Within r²SCAN+rVV10, lithium lead iodide (Li6PbI8) (Fm-3m) is found to have a cell volume V (60 atoms) of 1786 Å³.
In2TeS (Ima2) was studied in PET-MAD-S 1.6 (machine-learned potential), where its cell volume V equals 480.1 Å³ and its number of formula units Z equals 4.
Within mBEEF, tantalum ruthenium nitride (TaRuN) (P4/nmm) is found to have a cell volume V (6 atoms) of 70.43 Å³.
Within DFT-HSE06, α-zinc molybdate is found to have a cell volume V of 527.0 Å³, a number of formula units Z of 6 and a volume per atom of 14.64 Å³.
Within r²SCAN+U, lithium cobalt manganese oxide (Li2Co3MnO6) (C2/m) is found to have a cell volume V of 214.6 Å³ and a number of atoms in the cell of 24.
CdI2-type cobalt dioxide was studied in r²SCAN+U, where its cell volume V (3 atoms) equals 31.44 Å³.
MgZn2SSe2 (P3m1) was studied in DFT (LDA), where its cell volume V equals 133.8 Å³, its number of formula units Z equals 1 and its volume per atom equals 22.31 Å³.
Sr2GaTaO6 (P4/mcc) was studied in DFT-r2SCAN, where its cell volume V (Z = 2) equals 246.8 Å³.
Within DFT-PBEsol, Pt4GeSi3 (Pm) is found to have a cell volume V of 122.8 Å³, a number of atoms in the cell of 8 and a volume per atom of 15.35 Å³.
Mn2B (dimanganese boride) (P4/nmm) was studied in DFT-r2SCAN, where its cell volume V (6 atoms) equals 67.02 Å³.
Within DFT-r2SCAN, SrHf(PO4)2 (C2/m) is found to have a cell volume V (Z = 2) of 332.6 Å³ and a volume per atom of 13.86 Å³.
magnesium beryllium zinc selenide (MgBeZn2Se4) (P3m1) was studied in SevenNet-0 (machine-learned potential), where its cell volume V (8 atoms) equals 183.3 Å³ and its volume per atom equals 22.91 Å³.